When orthorhombic Rh₃La₂Si₅ (Ibam, No. 72) is calculated with r2SCAN+rVV10, the net moment per formula unit is 0.00 μB.
We ran r2SCAN+U+rVV10 on trigonal Mn₂GeI₆ (P-31m, No. 162) and found that its net moment per formula unit is 0.00 μB.
When monoclinic Ni₃Lu₂La₂O₉ (C2/m, No. 12) is calculated with r2SCAN, the net moment per formula unit is 0.00 μB.
When monoclinic SnBiBa₃O₄ (C2/m, No. 12) is calculated with r2SCAN, the net moment per formula unit is 0.00 μB.
We ran HSE06+D3 on trigonal CdSb₂Po₂I₄ (P3m1, No. 156) and found that its net moment per formula unit is 0.00 μB.
We ran HSE06+D3 on monoclinic GaHgAgTe₃ (Cm, No. 8) and found that its net moment per formula unit is 0.00 μB.
When hexagonal Ni₃Pd (P6₃/mmc, No. 194) is calculated with PBEsol, the net moment per formula unit is 2.28 μB.
We ran PW91 on orthorhombic Ru₂SrSnO₆ (Imm2, No. 44) (remark: another spin order may be lower) and found that its net moment per formula unit is 2.28 μB.
When monoclinic HoRbBr₄ (C2/c, No. 15) is calculated with r2SCAN+rVV10 (remark: 4f moments left out), the net moment per formula unit is 0.00 μB.
We ran vdW-DF-cx+U+SOC on orthorhombic NiZn₂MgO₄ (Cmmm, No. 65) (remark: another spin order may be lower) and found that its net moment per formula unit is 2.00 μB.
When monoclinic Cu₂Ge₃O₈ (C2/m, No. 12) is calculated with r2SCAN (remark: not the ground state; doubtful: two programs disagree under PBEsol), the net moment per formula unit is 2.00 μB.
We ran r2SCAN+U on orthorhombic MgCu₂SiS₄ (Pmn2₁, No. 31) and found that its net moment per formula unit is 0.00 μB.
We ran r2SCAN+U on IrV3O9 (C2/c) and found that its net moment per formula unit is 0.00 μB.
We ran r2SCANh on LaBi15O24 (P1) and found that its net moment per formula unit is 0.00 μB.
When orthorhombic Be₄RuCo₃ (Fmm2, No. 42) is calculated with r2SCAN (remark: the magnetic order is undecided), the net moment per formula unit is 3.8 μB.
When tetragonal Ir₂OsNi (P4/mmm, No. 123) is calculated with r2SCAN, the net moment per formula unit is 0.91 μB.
We ran r2SCAN+rVV10 on monoclinic AuGeSiP₃ (Cc, No. 9) and found that its net moment per formula unit is 0.00 μB.
We ran r2SCAN+U on monoclinic V₃NbO₈ (Cm, No. 8) and found that its net moment per formula unit is 0.00 μB.
When trigonal WAl₂O₆ (P-31m, No. 162) is calculated with r2SCAN+rVV10, the net moment per formula unit is 0.00 μB.
When cubic Al₄GeS₄ (F-43m, No. 216) is calculated with r2SCAN, the net moment per formula unit is 0.00 μB.
We ran r2SCAN+U on triclinic Sn₂Ti₃Ni₃Li₄O₁₆ (P1, No. 1) and found that its net moment per formula unit is 4.00 μB.
When tetragonal Cu₃Pt₄Cr (I4/mmm, No. 139) is calculated with r2SCAN, the net moment per formula unit is 3.08 μB.
When trigonal VOF₂ (P3₁21, No. 152) is calculated with PBE, the net moment per formula unit is 0.00 μB.
When orthorhombic Ni₂PtCo (F222, No. 22) is calculated with PBEsol (remark: another spin order may be lower), the net moment per formula unit is 3.40 μB.